{"formula": "Al6 Ca4 O12 S1", "sg": "I-43m, #217", "xc": "Boltzmann equation in the hybrid HSE06", "phonon ⟨Γ/ω⟩ at 300 K (HSE06, BTE) [%]": 1.59}